crystal; symmetry; functional; remark; result
cubic TiBr₄; -; BEEF-vdW; -; "volume of the conventional unit cell 1667 Å³; number of atoms in the cell 40"
In2AlSb3; P3m1; r²SCAN; -; "unit-cell volume (6 atoms) 199.3 Å³; volume per atom 33.22 Å³"
orthorhombic SnPb₃Se₂Te₂; Fmm2; rMS-RPBEl; -; "volume of the conventional unit cell (32 atoms) 1042 Å³; volume per atom 32.56 Å³"
orthorhombic GaAl₂N₃; Imm2; MACE-MPA-0+D3(BJ) (machine-learned potential); -; "unit cell volume 129.1 Å³; number of atoms in the cell 12"
Sn3Ge; P3m1; r²SCAN; -; "cell volume 128.2 Å³; number of formula units Z 1"
Li2IrIn; F-43m; PBE; -; "unit cell volume 251.7 Å³; number of formula units Z 4; volume per atom 15.73 Å³"
Ti2Mn3CoGa2; Pn-3m; r²SCAN; -; conventional cell volume (Z = 2) 217.1 Å³
trigonal ordered Ba₀.₅Ca₀.₅AuAg; P-3m1; HSE06; -; cell volume V (6 atoms) 158.8 Å³
monoclinic ordered AgAlSe₀.₅S₁.₅; C2; PET-MAD-S 1.6 (machine-learned potential); -; volume of the unit cell (16 atoms) 352.4 Å³
rock-salt KCl; Fm-3m; LDA; -; "unit cell volume 224.3 Å³; number of atoms in the cell 8; volume per atom 28.04 Å³"
SrMgAu2; P4/mmm; r²SCAN; -; unit cell volume (4 atoms) 90.12 Å³
monoclinic Pb₂ZrHfO₆; Pm; MACE-MPA-0+D3(BJ) (machine-learned potential); -; "volume of the conventional unit cell 146.5 Å³; number of formula units Z 1"
tetragonal LaIrP; I4₁md; optB88-vdW; -; "unit cell volume 252.0 Å³; number of formula units Z 4"
monoclinic PbAl₂TiO₆; C2/c; MACE-MPA-0 (machine-learned potential); -; unit-cell volume (Z = 4) 554.2 Å³
monoclinic BaAg₂SnS₂Se₂; C2; HSE06; -; unit cell volume (Z = 2) 435.0 Å³
rhombohedral Zn₃In₂N₄; R-3m; r²SCAN; -; "volume of the unit cell (hexagonal axes) 384.5 Å³; number of formula units Z 3"
Nb2Mn; I4/mcm; OFR2; doubtful; cell volume (Z = 4) 189.8 Å³
monoclinic H₂Al₂TeSeO₁₀; C2; r²SCAN; -; "unit cell volume 350.6 Å³; number of atoms in the cell 32; volume per atom 10.96 Å³"
KNaLiVTe4; I-4; LDA; -; unit-cell volume (16 atoms) 497.7 Å³
rhombohedral ordered Na₀.₅Li₀.₅Ta₀.₅Nb₀.₅O₃; R3; PBEsol; -; "cell volume V (hexagonal axes) 339.3 Å³; number of atoms in the cell 30"
orthorhombic Bi₂ZnZrO₆; Cmc2₁; r2SCAN+rVV10; -; cell volume (40 atoms) 539.6 Å³
monoclinic AgGaGe₂Se₆; Cc; r2SCAN+rVV10; -; unit cell volume (40 atoms) 1054 Å³
rhombohedral Sr₃WO₆; R-3; r²SCAN; -; cell volume (hexagonal axes, 60 atoms) 966.9 Å³
MgHgZnO3; P3m1; PBEsol; -; unit-cell volume (6 atoms) 80.14 Å³
monoclinic Ti₄V₂Ga₂Ge₄C₃; C2/c; r²SCAN; -; "unit cell volume 835.2 Å³; number of atoms in the cell 60"
hexagonal Sr₇Ca₂; P-62m; r²SCAN; -; "unit cell volume 485.5 Å³; number of atoms in the cell 9"
Sc8Fe3RuPd4; I4/mmm; PBEsol; -; "unit-cell volume 512.8 Å³; number of formula units Z 2"
Al5P2AsBi2; C2; r²SCAN; -; volume of the unit cell (20 atoms) 500.3 Å³
orthorhombic PdAu₅Cu₄; Cmmm; HSE06; -; "unit-cell volume 301.5 Å³; number of formula units Z 2"
orthorhombic TmCrC₂; Pnma; PBE; -; unit cell volume (16 atoms) 183.2 Å³
monoclinic WCr₃O₁₂; Pm; rVV10; -; cell volume (16 atoms) 194.9 Å³
tetragonal CoPd₃N; P4/mmm; PBE; -; "unit-cell volume 65.32 Å³; number of formula units Z 1"